Calculated properties

Calculations on hexagonal Mo3Rh2Co (space group P-6m2) (4 GPa) with PBEsol+DMFT yield a maximum long-time d-shell magnetic moment in the paramagnetic phase of 0.375 μ_B, a largest instantaneous d-shell moment m_inst of 1.778 μ_B and a mass enhancement m*/m of 1.337. With AFQMC on cohesion (against r²SCAN+rVV10), we obtain for orthorhombic Na2CaI4 (space group Cmmm) an AFQMC correction to E_coh of -0.03 eV/atom. With HSE06 with spin–orbit coupling, we obtain for lautite (CuAsS) a largest principal hole effective mass of 1.1 m₀, a hole density-of-states effective mass of 0.48 m₀ and a VB effective density of states at room temperature of 8.3e+18 cm⁻³. With r2SCAN meta-GGA, we obtain for tetragonal YCoIn4Ga (space group P4/mmm) an Y 4d partial density of states at the Fermi level per eV per Y atom of 0.40, a Co 3d partial density of states at the Fermi level per eV per Co atom of 0.74, an In 5s partial density of states at the Fermi level per eV per In atom of 0.044, an In 5p partial density of states at the Fermi level per eV per In atom of 0.20, a Ga 4s partial density of states at the Fermi level per eV per Ga atom of 0.040 and a Ga 4p partial density of states at the Fermi level per eV per Ga atom of 0.22. Calculations on monoclinic ordered Mg0.5Cd0.5Te (space group Pm) with r²SCAN+rVV10 yield a Mg phonon band center of 224 cm-1, a Cd phonon band center of 95 cm-1 and a Te phonon band center of 97 cm-1. Calculations on monoclinic C13H15FN2O2 (space group C2/c) with r²SCAN+rVV10 yield an energy above the convex hull of 121 meV per atom, a cohesive energy per atom of 4.92 eV/atom and a density ρ of 1.46 g/cm^3. With r2SCAN meta-GGA, we obtain for tetragonal Mg5Au4Sn (space group P4/mmm) a nearest-neighbour Mg–Au distance of 2.81 Å and a nearest-neighbour Mg–Sn distance of 3.21 Å. With r²SCAN+rVV10, we obtain for monoclinic K3AlSe3 (space group P2_1/c) an energy above the convex hull of 0.0 meV per atom, a cohesive energy per atom of 3.48 eV/atom and a density ρ of 2.99 g/cm^3. With r2SCAN meta-GGA, we obtain for the (001) orthorhombic Co2B surface (space group Pnma) (top layer Co, then B) an E_surf of 2.49 J/m2. Calculations on orthorhombic CdPbSnSe2Te (space group Imm2) with DFT-LDA yield a calculated bandgap energy of 0.00 eV. With vdW-DF-cx, we obtain for paraelectric SbSI (space group Pnma) an elastic stiffness c33 of 33.7 GPa and an elastic stiffness c44 of 26.0 GPa. Calculations on tetragonal UNi5Al2 (space group I4/mmm) with HSE06 hybrid DFT yield a calculated bandgap energy of 0.00 eV. With GGA-PBEsol, we obtain for Ti2WPt (space group Fm-3m) (on the lattice of Ti2WCu) a N(E) within ~0.2 eV of EF of 0.307 states/eV per atom, a directionally averaged bare plasma frequency of 3.241 eV and a mean ρ0 × λ over crystal directions of 22.40 10⁻¹⁶ Ω m². Calculations on tetragonal CaRhPtGa2 (space group P4/nmm) with r2SCAN meta-GGA yield a bare Drude plasma energy of 4.63 eV, a minimum unscreened plasma energy over polarizations of 3.52 eV, a lowest plasmon energy ħω_pl of 13.12 eV, a Q_LSP (−ε′/ε″) at 633 nm of 0.51, a solar absorptance αs (opaque) of 36 % and a luminous transmittance T_lum for a 10 nm thin film of 26 %. Calculations on monoclinic MnScSe3 (space group C2/m) with r2SCAN meta-GGA yield a m*_DOS (electrons) of 1.3 m₀, an electron effective density of states (Nc) at room temperature of 3.9e+19 cm⁻³, a ΔE to next CB (same spin) of 1.27 eV, a hole effective mass mp* of 0.58 m₀, a hole density-of-states effective mass of 0.56 m₀ and a VB effective density of states at room temperature of 1.1e+19 cm⁻³. Calculations on La2MgPd4As3 (space group P-4m2) with r2SCAN meta-GGA yield an average interband ε₂ between 800 and 2500 nm of 27. With r2SCAN meta-GGA, we obtain for rhombohedral Sc2MgZn16 (space group R3m) a bare Drude plasma energy of 4.14 eV, a minimum unscreened plasma energy over polarizations of 4.07 eV, a lowest plasmon energy ħω_pl of 12.69 eV, a solar absorptance αs (opaque) of 36 %, a luminous transmittance T_lum for a 10 nm thin film of 14 % and a hyperbolic spectral bandwidth Δ(ħω) of 0.00 eV. Calculations on melt-quenched amorphous Hf28.6Al5.3Si1.9Zr1.9O41.8N20.6 with r²SCAN+rVV10 (remark: a learned potential made the glass; this method failed its lab check; its conductivities tend to be low) yield a κ at room temperature in the Allen-Feldman model of 0.798 W m-1 K-1 and a thermal diffusivity (300 K) of 0.321 mm²/s. Calculations on orthorhombic CuMnAsS4 (space group Imma) with r2SCAN meta-GGA yield a N(EF) of 0.35 per eV per atom. Calculations on tetragonal SrHg2Mg2 (space group I4/mmm) with r2SCAN meta-GGA yield a density ρ of 6.780 g/cm^3, an average nearest-neighbour interatomic distance of 2.996 Å, a lattice constant a of 4.535 Å, a lattice parameter c of 12.80 Å and a mean Mg-site bond distance (CN = 4) of 2.865 Å. Calculations on hexagonal Mn4ZnC2As (space group P-6m2) with r2SCAN meta-GGA yield a largest on-site spin moment (sphere-integrated) of 2.32 μ_B and an energy change from the most favourable altermagnetic order to the most favourable competing order of -25 meV per magnetic atom. Calculations on an Ag substitutional on Cd in tetragonal CdP2 with the study of a defect (r²SCAN, against HSE06's band edges) yield an E_f(defect) at EF = (EV + EC)/2 for the most favorable chemical potentials of 0.37 eV and an E_form (lowest-energy defect site, midgap EF, growth conditions favouring the defect) of 0.37 eV. Calculations on trigonal FeSb2O6 (space group P-31m) (ordered P-31m structure with 67% unlike-atom pairs) with GGA-PBEsol yield a net magnetization of 0.45 μ_B/atom. With HSE06 hybrid DFT, we obtain for the (10-11) huntite-type YSc3(BO3)4 surface (top layer O, then O and B, from the bulk band edges) a surface ionization potential of 8.23 eV. Calculations on hexagonal ScAlCO (space group P6_3mc) with AFQMC on cohesion (with the RPA's size correction) yield an atomisation energy per atom calculated with AFQMC of 6.379 eV/atom and a proportion of the cohesion energy arising from correlation effects of 31 %. Calculations on NbPd3Pt4 (space group I4/mmm) with r2SCAN meta-GGA yield a calculated Eg (with SOC) of 0.00 eV. With HSEsol, we obtain for trigonal Ni31Si12 (space group P321) a lattice constant a of 6.518 Å and a lattice parameter c of 12.086 Å. In experiments on Ni31Si12 (P321), a = 6.671, c = 12.288 Å (hexagonal, X-ray diffraction). With evGW@r²SCAN, we obtain for Cu2CdSnTe4 (space group I-42m) a calculated bandgap energy of 0.29 eV. Calculations on rhombohedral LaPt4ZnAl2 (space group R-3m) with r2SCAN meta-GGA yield a La 5d partial density of states at the Fermi level per eV per La atom of 0.46, a La 4f partial density of states at the Fermi level per eV per La atom of 0.079, a Pt 5d partial density of states at the Fermi level per eV per Pt atom of 0.16, a Zn 3d partial density of states at the Fermi level per eV per Zn atom of 0.009 and an Al 3p partial density of states at the Fermi level per eV per Al atom of 0.38. With r2SCAN meta-GGA, we obtain for the (100) monoclinic Lu3IrO7 surface (space group P2_1/m) (top layer half a layer of O, then O and, on the other side, top layer half a layer of O, then 3 O) an averaged surface energy E_surf of 1.17 J/m2 and a tensile surface stress averaged over both faces and all in-plane directions of 2.6 N/m. Calculations on CrSAt (space group Pmmn) with r²SCAN+rVV10 shifted to the HSE06 gap yield a static refractive index n(0) of 3.00, an electronic dielectric constant of 8.97, a n at 589 nm of 3.29, a Δn(λ → ∞) of 0.249, a refractive-index anisotropy at 589 nm of 1.212 and a threshold energy for direct absorption of 1 per micrometer of 1.17 eV. Calculations on ZrTi2Au (space group Ama2) with r2SCAN meta-GGA yield an E_f of -0.35 eV/atom.